DFT results

When CrCuBaTe3 in No. 63 is calculated with r²SCAN+rVV10, the number of electrons in occupied 5p states per Ba atom is 6.0, the occupied Ba 5p band center relative to the Fermi level is -13.72 eV, the number of electrons in occupied 3d states per Cu atom is 9.8, the occupied Cu 3d band center relative to the Fermi level is -2.48 eV, the number of electrons in occupied 3d states per Cr atom is 4.8 and the occupied Cr 3d band center relative to the Fermi level is -2.27 eV.